Simulation summary

compound & symmetry & method & net moment [μB per formula unit] \\
\hline
P14S6 & Cm & r2SCAN+D4 & 0.00 \\